DFT results

ordered Zn$_{0.5}$Cd$_{0.5}$Se$_{0.5}$Te$_{0.5}$ in #156 by PBEsol (remark: without LO-TO splitting) -> ω$_{max}$(Γ) 206 cm⁻¹
CoAsO4 in C2/m, +2.4% biaxial strain in the (100) plane, other dimensions held by HSE06+D3(BJ) (remark: without LO-TO splitting) -> ω$_{max}$(Γ) 699 cm⁻¹
Sc3ZrO6 in P21/m by r2SCAN (remark: without LO-TO splitting) -> ω$_{max}$(Γ) 646 cm⁻¹
CaRh3InGe in P-6m2 by PBEsol (remark: without LO-TO splitting) -> ω$_{max}$(Γ) 277 cm⁻¹
Hf$_2$ZrSe$_4$Te$_2$ in #156, on the lattice of ZrPt2Se4Te2 by rVV10 (remark: without LO-TO splitting) -> ω$_{max}$(Γ) 233 cm⁻¹
BaCaV2O7 in Pnma, no. 62 by r2SCAN (remark: without LO-TO splitting) -> ω$_{max}$(Γ) 988 cm⁻¹
NaCsPo in #129 by PET-MAD-S 1.6 (machine-learned potential) (remark: without LO-TO splitting) -> ω$_{max}$(Γ) 166 cm⁻¹
PdPtFeTa in #119, -2% biaxial strain in the (001) plane by r2SCAN (remark: without LO-TO splitting) -> ω$_{max}$(Γ) 187 cm⁻¹
ordered Hf$_{0.75}$Zr$_{0.25}$O$_2$ in #38, +2% biaxial strain in the (001) plane by r2SCAN (remark: without LO-TO splitting) -> ω$_{max}$(Γ) 662 cm⁻¹
Pd$_2$Cu in #139 by PBEsol (remark: without LO-TO splitting) -> ω$_{max}$(Γ) 228 cm⁻¹
ordered HgS$_{0.25}$Te$_{0.75}$ in #8, on the lattice of Cd4STe3 by r2SCAN (remark: without LO-TO splitting) -> ω$_{max}$(Γ) 245 cm⁻¹
RbDyS2 in R-3m by r²SCAN+rVV10 (remark: without LO-TO splitting) -> ω$_{max}$(Γ) 280 cm⁻¹